| formula | space group | functional | remark | electron band mass [m₀] |
|---|---|---|---|---|
| Cl6 Co1 In1 Rb1 | C2, monoclinic | r²SCAN+U+rVV10 | - | 7.80 |
| Ga2 Hg3 I3 In1 Te3 | P31m, trigonal | HSE06+D3(BJ) | doubtful | 0.24 |
| As1 Ge2 Hg1 P3 Zn1 | P1, triclinic | HSE12 | - | 0.10 |
| TaIrGe | F-43m | GGA-PBEsol | - | 0.26 |
| NaAlP2Se4S2 | P1 | rVV10 | - | 0.31 |
| Bi2 Ga1 In1 Mg4 N8 | Pm, monoclinic | optB88-vdW | - | 0.09 |
| Be1 Te2 Zn1 | Pna21, orthorhombic | r²SCAN+rVV10 | - | 0.47 |
| Cs1 Mg2 Na1 P2 | P4mm, tetragonal | BEEF-vdW | - | 0.19 |